DFT (PBE) run on rhombohedral Ba2MgB2O6 [R-3m] finished: E_form = -2.76 eV/atom
DFT (r2SCAN) run on NaLiMgSi [F-43m] finished: E_form = -0.14 eV/atom
HSEsol run on trigonal Li5Te2Br [P3m1] finished: E_form = -1.27 eV/atom
PET-OMat-S (machine-learned potential) run on rhombohedral Al2InScN4 [R3m] finished: E_form = -0.93 eV/atom
r²SCAN+rVV10 run on rhombohedral Au2Ca2Ba3Te2 [R-3m] finished: E_form = -1.23 eV/atom
DFT (r2SCAN) run on BaBi2S4 [Pnma] finished: E_form = -1.05 eV/atom
r²SCAN+rVV10 run on orthorhombic TlBF4 [Pnma] finished: E_form = -2.84 eV/atom
DFT (r2SCAN) run on cubic FeYBa2O6 [Fm-3m] finished: E_form = -2.74 eV/atom